Computed values

At the PET-OMat-S (machine-learned potential) level, Rb3Tl3Cl2Br4 in Cm shows a conventional cell volume (24 atoms) of 941.1 Å³.
At the PET-OMAD-S (machine-learned potential) level, rhombohedral CdRuPSb in R3m shows a conventional cell volume (hexagonal axes, 12 atoms) of 269.1 Å³.
At the PBE+U level, monoclinic LiMgMnF6 in C2/c shows a volume of the unit cell (Z = 4) of 398.5 Å³ and a volume per atom of 11.07 Å³.
At the r2SCAN0 level, stishovite (SiO2) in P42/mnm shows a unit-cell volume of 45.78 Å³ and a number of atoms in the cell of 6.
According to r2SCAN, monoclinic Ta8Au in C2/m has a cell volume of 322.0 Å³ and a number of atoms in the cell of 18.
According to PBEsol, orthorhombic Sc2AlN3 in Immm has a cell volume V (12 atoms) of 123.9 Å³ and a volume per atom of 10.32 Å³.
At the WC level, PtZn7 in Fm-3m shows a unit cell volume of 434.2 Å³ and a number of formula units Z of 4.
At the PET-OMAD-S (machine-learned potential) level, ScAlO3 in R3c shows a unit cell volume (hexagonal axes, 30 atoms) of 292.5 Å³.
According to HISS, tetragonal SrReSi in P4/nmm has a unit cell volume (6 atoms) of 142.8 Å³.
At the r2SCAN+rVV10 level, La2CoSe in Cmcm shows a volume of the unit cell of 436.5 Å³ and a number of formula units Z of 4.
At the PBEsol level, 4H-ZnS in P63mc shows a conventional cell volume of 153.4 Å³ and a number of atoms in the cell of 8.
At the r2SCAN level, rhombohedral K3RbBeAs2 in R3m shows a unit cell volume (hexagonal axes, 21 atoms) of 743.1 Å³.
At the r2SCAN level, GeRu2O5 in C2/c shows a unit cell volume of 331.8 Å³, a number of formula units Z of 4 and a volume per atom of 10.37 Å³.
According to PBEsol+U, anatase hafnium dioxide in I4_1/amd has a cell volume of 167.0 Å³ and a number of formula units Z of 4.
At the PET-OMat-S (machine-learned potential) level, tetragonal KNaTe in P4/nmm shows a conventional cell volume (Z = 2) of 215.1 Å³ and a volume per atom of 35.85 Å³.
At the r2SCAN level, tetragonal MgAuIn4 in P4/nbm shows a unit cell volume of 276.6 Å³ and a number of atoms in the cell of 12.
At the PBE level, rhombohedral Dy5Co2B6 in R-3m shows a cell volume V (hexagonal axes, 39 atoms) of 586.2 Å³.
At the r2SCAN level, monoclinic Y3Fe4Ge4 in C2/m shows a cell volume V (22 atoms) of 390.5 Å³ and a volume per atom of 17.75 Å³.
According to r2SCAN+rVV10, monoclinic Rb3LaPm2S6 in C2/m has a cell volume V of 700.3 Å³, a number of atoms in the cell of 24 and a volume per atom of 29.18 Å³.
At the vdW-DF3-opt1 level, monoclinic PtSeTe in C2/m shows a cell volume of 275.3 Å³ and a number of atoms in the cell of 12.
At the GFN1-xTB (tight binding) level, Co3Ni2Si10 in C2/m shows a volume of the conventional unit cell of 421.5 Å³ and a number of formula units Z of 2.
According to HISS, Mo2Ge in I4/mmm has a cell volume V of 88.57 Å³ and a number of formula units Z of 2.
According to TPSS, Sc2SeTe in R3m has a cell volume (hexagonal axes) of 276.3 Å³ and a number of formula units Z of 3.
According to r2SCAN, SrLaPt2Ga2 in P-3m1 has a cell volume V of 141.1 Å³ and a number of atoms in the cell of 6.
At the MACE-MPA-0 (machine-learned potential) level, MnRuNi2Al4 in P4/mmm shows a conventional cell volume of 101.6 Å³ and a number of formula units Z of 1.
At the PET-OMat-S (machine-learned potential) level, orthorhombic ordered W0.6Mo0.4 in Fmmm shows a conventional cell volume (20 atoms) of 320.5 Å³.
At the PET-OMat-S (machine-learned potential) level, monoclinic Cr3MoB4 in Cm shows a unit cell volume (Z = 2) of 142.9 Å³ and a volume per atom of 8.930 Å³.
According to r2SCAN, monoclinic CaTi5Ag in P2_1/m has a volume of the conventional unit cell of 569.8 Å³ and a number of formula units Z of 4.
According to r2SCAN, orthorhombic SrAu5Si2 in Immm has a unit cell volume (Z = 2) of 314.4 Å³.
According to r2SCAN, tetragonal YGaSi2 in P4/mmm has a volume of the conventional unit cell of 73.26 Å³ and a number of atoms in the cell of 4.
At the r2SCAN+D3(BJ) level, body-centered cubic magnesium metal shows a cell volume V (2 atoms) of 43.90 Å³ and a volume per atom of 21.95 Å³.
According to MS1, tetragonal Na2HgSiS4 in I-42m has a unit cell volume (Z = 2) of 389.9 Å³.